At the r2SCANh level, In31GaO48 [R3] shows a unit cell volume (hexagonal axes) of 3005 Å³ and a number of atoms in the cell of 240.